[r2SCAN+rVV10] cubic LaRu2(100)/hexagonal GaN(11-20) junction: smallest cross-interface atomic separation = 1.95 Å, interface dipole potential = -1.48 eV
[r2SCAN] orthorhombic MnAl2 (Cmcm): 3d-projected electron count per Mn site in the occupied bands = 5.9, mean energy of the filled manganese 3d states measured from the Fermi level = -2.53 eV, 3p-projected electron count per Al site in the occupied bands = 2.3, mean energy of the filled aluminum 3p states measured from the Fermi level = -4.23 eV